According to r2SCAN+D3(BJ)-ATM, Zn2MgCd3O6 (P31m, trigonal) has a volume of the conventional unit cell of 165.9 Å³ and a number of atoms in the cell of 12.
At the DFT-PBEsol level, AlNaSiO4 (I-4, tetragonal) shows a conventional cell volume of 188.4 Å³, a number of atoms in the cell of 14 and a volume per atom of 13.46 Å³.
At the DFT-r2SCAN level, FeSr2N2 (P-1, triclinic) shows a volume of the unit cell (Z = 5) of 462.5 Å³.
At the DFT-r2SCAN level, InBiF6 (R-3, rhombohedral) shows a cell volume V (hexagonal axes) of 395.3 Å³ and a number of formula units Z of 3.
At the DFT-r2SCAN level, CdGa4As4S (R3m) shows a conventional cell volume (hexagonal axes) of 696.3 Å³ and a number of atoms in the cell of 30.
According to DFT-r2SCAN, ScZrRu2 (Fm-3m) has a volume of the unit cell (Z = 4) of 268.5 Å³.
According to r2SCAN+U, CaFeSiO5 (C2/c) has a conventional cell volume of 355.2 Å³, a number of atoms in the cell of 32 and a volume per atom of 11.10 Å³.
According to DFT-r2SCAN, In4Co2La3 (P-6, hexagonal) has a conventional cell volume (9 atoms) of 222.7 Å³.
At the HISS level, HfTa2Cu (P4/mmm) shows a volume of the unit cell (Z = 1) of 70.50 Å³ and a volume per atom of 17.62 Å³.
According to PET-OMat-S (machine-learned potential), LaSi2 (P6/mmm, hexagonal) has a conventional cell volume of 64.76 Å³ and a number of formula units Z of 1.
According to WC, hexagonal YPdAl (P-62m) has a unit cell volume (9 atoms) of 174.9 Å³.
At the DFT-r2SCAN level, Ag2ZrY (Amm2, orthorhombic) shows a volume of the unit cell of 177.6 Å³ and a number of atoms in the cell of 8.